FeSc4Al3O12 (space group P-6m2)
functional: hybrid DFT (HSE06)
magnetic moment per formula unit: 0.00 μB

Cs3HTe (space group Pm-3m)
functional: DFT (r2SCAN)
total magnetic moment per formula unit: 0.00 μB

CaTaWC (space group Cmcm)
functional: DFT (r2SCAN)
net magnetic moment: 0.00 μB per formula unit

SmYO2F2 (space group R3m)
functional: DFT-PBEsol
remark: another spin order may be lower
magnetic moment per formula unit: 5.00 μB